compound & space group & case & method & remark & result \\
\hline
Au₂Nb₃ & I4/mmm & at 3 GPa & DFT-r2SCAN & - & lowest optical phonon frequency at Γ (imaginary shown as negative) 80.52 cm^-1 \\
MoOBr₂I₂ & C2/m & - & rVV10 & - & lowest optical phonon frequency at Γ (imaginary shown as negative) -57.12 cm^-1 \\
Ca3Y & Pm-3m & - & DFT-HSE06 & - & lowest optical phonon frequency at Γ (imaginary shown as negative) 117.0 cm^-1 \\
C₈H₁₆N₂O₈S₂ & P1̄ & at 6 GPa & SevenNet-0+D3(BJ) (machine-learned potential) & - & lowest optical phonon frequency at Γ (imaginary shown as negative) 56.24 cm^-1 \\
Hf₅S₃Se₅Te₂ & P3m1 & +3% (0001) biaxial strain & r2SCAN+D3(BJ) & - & lowest optical phonon frequency at Γ (imaginary shown as negative) 11.56 cm^-1 \\
NiCu₄Al₅ & P4/mmm & - & PET-OMat-S (machine-learned potential) & - & lowest optical phonon frequency at Γ (imaginary shown as negative) 71.77 cm^-1 \\
SrSbH & R3m & - & DFT-PBEsol & - & lowest optical phonon frequency at Γ (imaginary shown as negative) 107.8 cm^-1 \\
In3GaSb4 & P-4m2 & - & PET-OMAD-S (machine-learned potential) & - & lowest optical phonon frequency at Γ (imaginary shown as negative) 38.51 cm^-1 \\
Ge₂Sb₂S₂Te₃ & R3m & - & rVV10 & - & lowest optical phonon frequency at Γ (imaginary shown as negative) 27.09 cm^-1 \\
CsKTiF₆ & P312 & in the CsKZrF₆ lattice & DFT-r2SCAN & - & lowest optical phonon frequency at Γ (imaginary shown as negative) 28.54 cm^-1; average high-frequency dielectric constant 1.893; polarization-averaged long-wavelength refractive index 1.376; birefringence Δn (ne − no) -0.022 \\
NbO (niobium monoxide) & Pm3̄m & +2% (110) biaxial strain & DFT-r2SCAN & - & lowest optical phonon frequency at Γ (imaginary shown as negative) 101.0 cm^-1 \\
RhTeS₂ & C2/m & - & N12 & - & lowest optical phonon frequency at Γ (imaginary shown as negative) 42.65 cm^-1 \\
TiCu₃ & Pm3̄m & - & DFT-PBEsol & - & lowest optical phonon frequency at Γ (imaginary shown as negative) 138.4 cm^-1 \\
Sn2Ge3S2Se3 & R3m & - & PET-MAD-S 1.6 (machine-learned potential) & - & lowest optical phonon frequency at Γ (imaginary shown as negative) 34.12 cm^-1 \\
MgBeAsH & P3m1 & - & DFT-HSE06 & - & lowest optical phonon frequency at Γ (imaginary shown as negative) 119.0 cm^-1 \\
MgLa2FeO6 & R-3 & - & DFT-r2SCAN & doubtful & lowest optical phonon frequency at Γ (imaginary shown as negative) -341.0 cm^-1 \\